DFT results

When cesium hexafluorozirconate in P-3m1 is calculated with DFT (r2SCAN), the density is 4.43 g/cm³, the energy above competing phases is -36 meV/atom and the cohesive energy is 5.06 eV/atom.